Mo13O33 (P1, no. 1) by HSE06 -> calculated band gap 0.59 eV
Mn2TiS6 (C2/m, no. 12) by LDA (remark: doubtful: it includes the strain energy of another functional's geometry) -> formation enthalpy -0.84 eV/atom
titanium(II) telluride (TiTe) (I41md, no. 109) by HSE06 -> calculated band gap 0.00 eV
lanthanum aluminium oxide (LaAlO3) (Imma, no. 74) by r2SCAN+D3(BJ)-ATM -> softest optical mode frequency at q = 0 (negative if unstable) 13.92 cm⁻¹, ε∞ (isotropic average) 4.403, n∞ (orientational average) 2.098 [experiment: LaAlO3 (phase not stated): electronic permittivity = 4, refractive index = 4.98 (at 299792 nm, at 1 THz)]